DFT results

the In<sub>5</sub>PAs<sub>4</sub>(1 0 0) surface [I4/mmm, tetragonal] (7.9 Å film) was studied in DFT (LDA), where its theoretical band gap equals 0.00 eV.
Within DFT (r2SCAN), LiPuAs<sub>2</sub> [Pm, monoclinic] is found to have a mean Bader charge (Li) of 0.85 e, a mean Bader charge (Pu) of 1.51 e and a mean Bader charge (As) of -1.18 e.
Within hybrid DFT (HSE06), Mg30HgZnSe31 [P4mm] is found to have a theoretical band gap with spin-orbit coupling of 2.54 eV.
LaCoRh [Imma, orthorhombic] was studied in DFT-PBEsol (remark: not the ground state), where its magnetic moment equals 0.19 μB/atom.